Computed values

Formula; Symmetry; Functional; Largest phonon frequency in the Brillouin zone [1/cm]; Highest Γ-point LO phonon wavenumber [1/cm]; Arithmetic mean of the phonon frequencies [1/cm]; Θ_D from the first moment of the phonon DOS [K]; Widest phononic band gap [1/cm]; ZPE [meV per atom]
ferrobustamite (FeCa5Si6O18); -; r²SCAN+U; 1129; 1125; 457; 877; 138; 85.0
MnTe6O13; R-3; r²SCAN+U; 795; 791; 322; 618; 51; 59.9
RbMnAs; P4/nmm; r²SCAN+rVV10; 232; 232; 130; 249; 0; 24.1
NaFeO2; Pna21; r²SCAN+U; 735; 735; 327; 628; 82; 60.9